Calculated properties

We ran r²SCAN shifted to the HSE06 gap on HfNa$_4$O$_4$ (P$\bar{1}$) and found that its long-wavelength refractive index is 1.65, its optical dielectric constant is 2.71, its index of refraction n for 589 nm light is 1.67, its long-wavelength Δn is 0.019, its optical anisotropy Δn (589 nm) is 0.020 and its ν$_d$ is 37.
When Cs2NiMoSe4 (Fddd) is calculated with r²SCAN+rVV10 shifted to the HSE06 gap, the long-wavelength refractive index is 2.53, the optical dielectric constant is 6.41, the index of refraction n for 589 nm light is 2.63, the long-wavelength Δn is 0.576, the optical anisotropy Δn (589 nm) is 2.073 and the photon energy at which the direct absorption coefficient reaches 1 μm⁻¹ is 1.81 eV.
We ran r²SCAN shifted to the HSE06 gap on lanthanum dimolybdate (P1) and found that its long-wavelength refractive index is 2.14, its optical dielectric constant is 4.57, its index of refraction n for 589 nm light is 2.20, its long-wavelength Δn is 0.097, its optical anisotropy Δn (589 nm) is 0.113 and its ν$_d$ is 25.
When ScAsO$_4$·H$_2$O (P$\bar{1}$) is calculated with r²SCAN shifted to the HSE06 gap, the long-wavelength refractive index is 1.70, the optical dielectric constant is 2.90, the index of refraction n for 589 nm light is 1.72, the long-wavelength Δn is 0.034, the optical anisotropy Δn (589 nm) is 0.036 and the ν$_d$ is 52.
We ran r²SCAN shifted to the HSE06 gap on TbEr(PO4)2 (I-4m2, tetragonal) and found that its long-wavelength refractive index is 1.73, its optical dielectric constant is 3.01, its index of refraction n for 589 nm light is 1.75, its long-wavelength Δn is 0.072, its optical anisotropy Δn (589 nm) is 0.074 and its ν$_d$ is 74.
When C$_{16}$H$_{16}$N$_2$O$_{10}$Zn (P1) is calculated with r²SCAN+rVV10 shifted to the HSE06 gap, the long-wavelength refractive index is 1.72, the optical dielectric constant is 2.95, the index of refraction n for 589 nm light is 1.75, the long-wavelength Δn is 0.275, the optical anisotropy Δn (589 nm) is 0.305 and the ν$_d$ is 27.
When Rb2LiYCl6 (Fm-3m, cubic) is calculated with r²SCAN+rVV10 shifted to the HSE06 gap, the long-wavelength refractive index is 1.69, the optical dielectric constant is 2.84, the index of refraction n for 589 nm light is 1.71, the ν$_d$ is 44, the photon energy at which the direct absorption coefficient reaches 1 μm⁻¹ is 6.51 eV and the computed onset energy in excess of the band gap E$_g$ is 0.16 eV.
When Cr$_2$Na$_2$Se$_6$Si (C2/m) is calculated with r²SCAN shifted to the HSE06 gap, the long-wavelength refractive index is 2.75, the optical dielectric constant is 7.58, the index of refraction n for 589 nm light is 3.29, the long-wavelength Δn is 0.397, the optical anisotropy Δn (589 nm) is 0.817 and the photon energy at which the direct absorption coefficient reaches 1 μm⁻¹ is 2.22 eV.
When RbScSe2 (P63/mmc) is calculated with r²SCAN+rVV10 shifted to the HSE06 gap, the long-wavelength refractive index is 2.38, the optical dielectric constant is 5.67, the index of refraction n for 589 nm light is 2.57, the long-wavelength Δn is 0.148, the optical anisotropy Δn (589 nm) is 0.224 and the photon energy at which the direct absorption coefficient reaches 1 μm⁻¹ is 3.14 eV.
When ClGeLuO$_3$ (C2/m) is calculated with r²SCAN shifted to the HSE06 gap, the long-wavelength refractive index is 1.90, the optical dielectric constant is 3.60, the index of refraction n for 589 nm light is 1.92, the long-wavelength Δn is 0.025, the optical anisotropy Δn (589 nm) is 0.027 and the ν$_d$ is 52.
When AgCs$_2$F$_6$ (I4/mmm) is calculated with r²SCAN shifted to the HSE06 gap, the long-wavelength refractive index is 1.68, the optical dielectric constant is 2.84, the index of refraction n for 589 nm light is 1.64, the long-wavelength Δn is 0.009, the optical anisotropy Δn (589 nm) is 0.206 and the photon energy at which the direct absorption coefficient reaches 1 μm⁻¹ is 2.00 eV.
When K2Pb(SO4)2 (R-3m) is calculated with r²SCAN shifted to the HSE06 gap, the long-wavelength refractive index is 1.71, the optical dielectric constant is 2.94, the index of refraction n for 589 nm light is 1.73, the long-wavelength Δn is 0.003, the optical anisotropy Δn (589 nm) is 0.005 and the ν$_d$ is 54. In the lab, it shows a refractive index of 1.712 (palmierite, at 589 nm).
When ClF$_6$Na (C2/m) is calculated with r²SCAN shifted to the HSE06 gap, the long-wavelength refractive index is 1.73, the optical dielectric constant is 2.99, the index of refraction n for 589 nm light is 1.79, the long-wavelength Δn is 0.018, the optical anisotropy Δn (589 nm) is 0.021 and the ν$_d$ is 16.
We ran r²SCAN shifted to the HSE06 gap on Pt$_3$S$_6$SnTl$_2$ (P$\bar{3}$m1) and found that its long-wavelength refractive index is 3.02, its optical dielectric constant is 9.12, its index of refraction n for 589 nm light is 3.65, its long-wavelength Δn is 0.088, its optical anisotropy Δn (589 nm) is 0.297 and its photon energy at which the direct absorption coefficient reaches 1 μm⁻¹ is 2.13 eV.
When RbBeMnS3 (Cmcm) is calculated with r²SCAN shifted to the HSE06 gap, the long-wavelength refractive index is 2.37, the optical dielectric constant is 5.63, the index of refraction n for 589 nm light is 2.75, the long-wavelength Δn is 0.362, the optical anisotropy Δn (589 nm) is 0.901 and the photon energy at which the direct absorption coefficient reaches 1 μm⁻¹ is 2.19 eV.
When P$_2$SiSr (I$\bar{4}$2d) is calculated with r²SCAN shifted to the HSE06 gap, the long-wavelength refractive index is 2.89, the optical dielectric constant is 8.37, the index of refraction n for 589 nm light is 3.21, the long-wavelength Δn is 0.248, the optical anisotropy Δn (589 nm) is 0.292 and the photon energy at which the direct absorption coefficient reaches 1 μm⁻¹ is 2.69 eV.